Calculated properties

Compound, Symmetry, Theory, Heat of formation [eV atom⁻¹]
K3AlZrBr10, P1, r²SCAN, -1.72
PrPdSn, P-62m, r²SCAN, -0.95
LiBPbO4, I-4, GGA-PBEsol, -1.75
tetragonal Sr₂BiNbO₆, P4/mmm, GGA-PBE, -2.25